Computed values

At the r2SCAN+SOC level, CsGaH4 (Pnma) shows a spin splitting ΔEVB of 0.00 meV, a linear-in-k valence-band spin-splitting parameter of 0.00 eV Å, a magnitude of the conduction-band spin splitting of 0.00 meV and a conduction-band spin-splitting coefficient α of 0.00 eV Å.
At the r2SCAN+SOC level, Li5GaO4 (Pmmn) shows a spin splitting ΔEVB of 0.00 meV, a linear-in-k valence-band spin-splitting parameter of 0.00 eV Å, a magnitude of the conduction-band spin splitting of 0.00 meV and a conduction-band spin-splitting coefficient α of 0.00 eV Å.
At the r2SCAN+SOC level, HgGaCl3 (P2_1) shows a spin splitting ΔEVB of 9 meV, a magnitude of the conduction-band spin splitting of 0.00 meV and a conduction-band spin-splitting coefficient α of 0.07 eV Å.
According to r2SCAN+SOC, SrGe(BO3)2 (R-3) has a spin splitting ΔEVB of 0.00 meV, a linear-in-k valence-band spin-splitting parameter of 0.00 eV Å, a magnitude of the conduction-band spin splitting of 0.00 meV and a conduction-band spin-splitting coefficient α of 0.00 eV Å.
According to r2SCAN+SOC, RaAu2O4 (I4_1/a) has a spin splitting ΔEVB of 0.00 meV, a linear-in-k valence-band spin-splitting parameter of 0.00 eV Å, a magnitude of the conduction-band spin splitting of 0.00 meV and a conduction-band spin-splitting coefficient α of 0.00 eV Å.
At the r2SCAN+SOC level, C18H36Cl4N8O6Pt (P-1) shows a spin splitting ΔEVB of 0.00 meV, a linear-in-k valence-band spin-splitting parameter of 0.00 eV Å, a magnitude of the conduction-band spin splitting of 0.00 meV and a conduction-band spin-splitting coefficient α of 0.00 eV Å.
According to r2SCAN+SOC, C4H8Li2N8O10 (P-1) has a spin splitting ΔEVB of 0.00 meV, a linear-in-k valence-band spin-splitting parameter of 0.00 eV Å, a magnitude of the conduction-band spin splitting of 0.00 meV and a conduction-band spin-splitting coefficient α of 0.00 eV Å.
At the r2SCAN+SOC level, Rb2KAg3P2 (R-3m) shows a spin splitting ΔEVB of 0.00 meV, a linear-in-k valence-band spin-splitting parameter of 0.00 eV Å, a magnitude of the conduction-band spin splitting of 0.00 meV and a conduction-band spin-splitting coefficient α of 0.00 eV Å.
At the r2SCAN+SOC level, InSbS4 (P2/m) shows a spin splitting ΔEVB of 0.00 meV, a linear-in-k valence-band spin-splitting parameter of 0.00 eV Å, a magnitude of the conduction-band spin splitting of 0.00 meV and a conduction-band spin-splitting coefficient α of 0.00 eV Å.
At the r2SCAN+SOC level, SnB4O7 (Pmn21) shows a spin splitting ΔEVB of 0.00 meV and a magnitude of the conduction-band spin splitting of 0.00 meV.
According to r2SCAN+SOC, Sr12Al14O33 (I-4) has a spin splitting ΔEVB of 0.00 meV and a magnitude of the conduction-band spin splitting of 0.00 meV.
At the r2SCAN+SOC level, RbAgYBr5 (C2/c) shows a spin splitting ΔEVB of 0.00 meV, a linear-in-k valence-band spin-splitting parameter of 0.00 eV Å, a magnitude of the conduction-band spin splitting of 0.00 meV and a conduction-band spin-splitting coefficient α of 0.00 eV Å.